Computed values

Q: What does PET-OMat-S (machine-learned potential) give for In3Se in R-3m?
A: The volume of the unit cell (hexagonal axes) is 340.4 Å³ and the number of formula units Z is 3.

Task: estimate the r2SCAN+rVV10 result for CaCl2O2 in P-3m1.
Answer: volume of the unit cell 95.05 Å³ and number of formula units Z 1

Q: What does HSE give for LiZrRuAs in F-43m?
A: The volume of the unit cell (16 atoms) is 234.4 Å³.

Q: What does MACE-MPA-0 (machine-learned potential) give for MnSbS2Br in C2/m?
A: The volume of the unit cell is 486.8 Å³, the number of formula units Z is 4 and the volume per atom is 24.34 Å³.

Q: What does HSE12s give for CaRhSn in P4/nmm?
A: The volume of the unit cell (6 atoms) is 139.0 Å³.

Q: What does r²SCAN give for RhIrGa2 in Fm-3m?
A: The volume of the unit cell (16 atoms) is 219.5 Å³.

Task: estimate the r2SCAN+U+rVV10 result for manganese(III) fluoride in P6/m.
Answer: volume of the unit cell (12 atoms) 185.9 Å³

Q: What does r²SCAN give for SnZnS2 in P-4m2?
A: The volume of the unit cell is 102.4 Å³, the number of atoms in the cell is 4 and the volume per atom is 25.61 Å³.

Task: estimate the GGA-PBEsol result for Na2LaYSe4 in P2/m.
Answer: volume of the unit cell (8 atoms) 210.6 Å³

Q: What does r²SCAN give for Y2Rh5Ge2Bi in P4/mbm?
A: The volume of the unit cell (20 atoms) is 353.8 Å³.

Task: estimate the PET-MAD-S 1.6 (machine-learned potential) result for ordered Si0.5Ge0.5 in P-3m1.
Answer: volume of the unit cell 85.67 Å³ and number of atoms in the cell 4

Task: estimate the r2SCAN+rVV10 result for RaZrS3 in Pm-3m.
Answer: volume of the unit cell (Z = 1) 128.2 Å³